Na2LiInI4 (Cmcm) by r2SCAN+rVV10 -> cell volume V 1095 Å³, number of formula units Z 4
La3AuIn2 (P4/mmm, no. 123) by PBEsol -> unit cell volume 168.8 Å³, number of formula units Z 1
GaTeSe2 (P1, no. 1) by r2SCAN+rVV10 -> conventional cell volume 229.1 Å³, number of formula units Z 2
K2PtS2 (Immm, no. 71) by r2SCAN -> cell volume V 241.9 Å³, number of atoms in the cell 10, volume per atom 24.19 Å³
Mg4STe3 (R3m) by PET-OMat-S (machine-learned potential) -> volume of the conventional unit cell (hexagonal axes, 24 atoms) 754.2 Å³
RbGaSb2 (Cc) by r2SCAN+rVV10 -> cell volume V 1118 Å³, number of formula units Z 8
Ni2CuAuTe8 (C2/m, no. 12) by r2SCAN -> cell volume 598.4 Å³, number of atoms in the cell 24, volume per atom 24.93 Å³
Sc2PtGa3 (P3m1, no. 156) by HSE06 -> volume of the unit cell 108.3 Å³, number of atoms in the cell 6
Ti2MnZnGa4 (P4/mmm, no. 123) by PBEsol -> unit-cell volume (8 atoms) 113.9 Å³
Y2Sc2In2GaN7 (Imm2, no. 44) by PET-OMat-S (machine-learned potential) -> volume of the conventional unit cell (Z = 2) 356.5 Å³, volume per atom 12.73 Å³
Ag2ZrTe3 (C2/m) by r2SCAN -> cell volume (Z = 4) 686.9 Å³
LaAu4AgGa2 (R-3m) by PET-OMAD-S (machine-learned potential) -> conventional cell volume (hexagonal axes) 467.7 Å³, number of atoms in the cell 24
ZnIn2SnP4 (Pmm2) by HSE06 -> unit cell volume (Z = 1) 194.6 Å³
V (Im-3m) by r2SCAN -> unit-cell volume 26.62 Å³, number of atoms in the cell 2, volume per atom 13.31 Å³
Mg31Ru32GeP32 (Cm) by r2SCAN -> unit-cell volume 2799 Å³, number of formula units Z 2
SnPtO4 (P2/m, no. 10) by r2SCAN -> volume of the conventional unit cell (Z = 1) 69.35 Å³